First-principles data

Q: What does HSE06 hybrid DFT give for F3MoNaO3Rb2 (space group R3m) (spin-unpolarized)?
A: The formation energy is -2.5 eV per atom.

Q: What does r2SCAN meta-GGA give for BMg2N3Zn (space group P63/mmc)?
A: The formation energy is -0.9 eV per atom.